Calculations on LiPt7 intermetallic (Fm-3m) with AM05 yield a cell volume of 462.1 Å³, a number of formula units Z of 4 and a volume per atom of 14.44 Å³.

With r2SCAN, we obtain for Pt2CuGa intermetallic (Pmmm) a cell volume of 55.78 Å³ and a number of atoms in the cell of 4.

With PBEsol, we obtain for face-centered cubic W a cell volume (4 atoms) of 63.86 Å³.

Calculations on the platinum cobalt silicide PtCoSi (P6_3/mmc) with SevenNet-l3i5 (machine-learned potential) yield a cell volume of 75.84 Å³ and a number of atoms in the cell of 6.

Calculations on TiNi (P31m) with PBEsol yield a cell volume (Z = 9) of 235.4 Å³.

With rev-vdW-DF2, we obtain for TiPtSe4 (P2/m) a cell volume of 129.9 Å³ and a number of atoms in the cell of 6.

With r2SCAN+rVV10, we obtain for Ho2SeS2 (Immm) a cell volume of 266.9 Å³ and a number of formula units Z of 2.

Calculations on CoCu3 (P-6m2) with EAM (force field) yield a cell volume of 46.97 Å³ and a number of atoms in the cell of 4.

With r2SCAN, we obtain for the yttrium scandium nitride YSc2N3 (P-3m1) a cell volume of 74.70 Å³ and a number of atoms in the cell of 6.

With HSE06, we obtain for ZnInS2Cl (I-4) a cell volume of 1014 Å³ and a number of atoms in the cell of 40.

Calculations on the scandium yttrium oxide ScYO3 (R-3) with MACE-MPA-0 (machine-learned potential) yield a cell volume (hexagonal axes) of 440.7 Å³ and a number of formula units Z of 6.

Calculations on Hf2PdCu intermetallic (P4/mmm) with PBEsol yield a cell volume of 68.02 Å³ and a number of atoms in the cell of 4.

Calculations on RbLuBeF6 (P21/m) with r2SCAN yield a cell volume (Z = 2) of 239.4 Å³.

Calculations on sursassite (Mn2Al3Si3O11(OH)3) with PBEsol yield a cell volume of 452.5 Å³, a number of atoms in the cell of 50 and a volume per atom of 9.050 Å³.

With r2SCAN, we obtain for the barium zinc tantalum oxide Ba3ZnTa2O9 (P-3m1) a cell volume (Z = 1) of 206.4 Å³.

Calculations on Cs2Na3(CN2)2(N3) (Fmm2) with PBEsol yield a cell volume of 898.8 Å³, a number of formula units Z of 4 and a volume per atom of 16.05 Å³.

Calculations on the barium strontium indium phosphide BaSr3In4P4 (I4mm) with HSE06 yield a cell volume of 725.9 Å³ and a number of formula units Z of 2.

With r2SCAN, we obtain for Sn3SeTe2 (P-3m1) a cell volume (Z = 1) of 183.0 Å³.

With MACE-MPA-0 (machine-learned potential), we obtain for Mg3VRh4 (P4/mmm) a cell volume (Z = 1) of 117.1 Å³.

Calculations on Ni3Sn (P63/mmc) with PBEsol yield a cell volume of 99.38 Å³ and a number of atoms in the cell of 8.

With PBE+D2, we obtain for zinc-blende SiGe (F-43m) a cell volume of 167.2 Å³ and a number of formula units Z of 4.

With SevenNet-l3i5 (machine-learned potential), we obtain for the tantalum iron phosphide Ta4FeP (P4/mcc) a cell volume of 190.5 Å³, a number of atoms in the cell of 12 and a volume per atom of 15.88 Å³.

With PBEsol, we obtain for BaGeAs2O8 (C2/m) a cell volume (24 atoms) of 337.3 Å³.

With PBE, we obtain for WGeO4 (I-4m2) a cell volume (12 atoms) of 171.9 Å³.

With PBE, we obtain for In3P2Sb (Imm2) a cell volume (Z = 2) of 353.5 Å³ and a volume per atom of 29.45 Å³.

With r2SCAN+rVV10, we obtain for VAu (P2/m) a cell volume (Z = 3) of 89.77 Å³ and a volume per atom of 14.96 Å³.

Calculations on NaBeSb (P63/mmc) with r2SCAN yield a cell volume of 138.7 Å³ and a number of formula units Z of 2.

Calculations on Ag2ZnSiTe4 (I-4) with PBEsol yield a cell volume of 463.0 Å³, a number of formula units Z of 2 and a volume per atom of 28.94 Å³.

With PBEsol, we obtain for the cobalt cadmium nitride Co3CdN (Pm-3m) a cell volume (5 atoms) of 54.13 Å³ and a volume per atom of 10.83 Å³.

With PBEsol, we obtain for ordered Sn0.5Ge0.25Si0.25O2 (C2/m) a cell volume of 248.1 Å³ and a number of atoms in the cell of 24.

With rigid-ion Morse (force field), we obtain for Ba3Sr2CaO6 (C2) a cell volume (24 atoms) of 437.2 Å³.

Calculations on CdInGaGeN4 (P2_1) with r2SCAN yield a cell volume of 211.2 Å³ and a number of atoms in the cell of 16.